DFT results

crystal & space group & method & result \\
\hline
CSi4 & C2/m & PET-OMAD-S (machine-learned potential) & unit cell volume 310.5 Å³; number of atoms in the cell 20 \\
CuPtAgAl & F-43m & WC & unit cell volume 232.7 Å³; number of atoms in the cell 16 \\
La4CoSn8 & Pmm2 & r2SCAN & unit-cell volume (Z = 1) 368.6 Å³ \\
La2Mo2O7 & Pnnm & r2SCAN+U & cell volume (Z = 2) 294.6 Å³; volume per atom 13.39 Å³ \\
MoWOsTe4 & P-1 & PBEsol & cell volume 345.9 Å³; number of atoms in the cell 14 \\
Ti3SiB & Cmcm & r2SCAN & unit cell volume (Z = 4) 283.4 Å³ \\
SeO2 (selenium dioxide) & I41/amd & r2SCAN+D3(BJ) & unit cell volume (12 atoms) 153.5 Å³ \\
InSbS & C2/m & rev-vdW-DF2 & volume of the unit cell (Z = 4) 353.6 Å³; volume per atom 29.47 Å³ \\
La7Cu16FeO32 & C2 & HSE06 & cell volume 1313 Å³; number of formula units Z 2 \\
Sc2MoSi5 & I4mm & PBEsol & conventional cell volume 238.9 Å³; number of atoms in the cell 16; volume per atom 14.93 Å³ \\
PtCu & P-6m2 & SCAN & volume of the conventional unit cell (Z = 1) 26.49 Å³; volume per atom 13.25 Å³ \\
Na2Ag2CdCl6 & C2/m & r2SCAN & cell volume V 512.4 Å³; number of formula units Z 2 \\
BaCu6P2 & P4/mmm & r2SCAN & unit cell volume (Z = 1) 144.1 Å³ \\
MnRhZrO5 & P21/c & r2SCAN+U & volume of the unit cell (64 atoms) 688.0 Å³ \\
PtSnS2Se2 & P3m1 & PBE+D3(BJ) & conventional cell volume 130.1 Å³; number of formula units Z 1; volume per atom 21.69 Å³ \\
ordered Cd0.25Hg0.75S0.5Te0.5 & Amm2 & r2SCAN & unit cell volume (16 atoms) 488.7 Å³ \\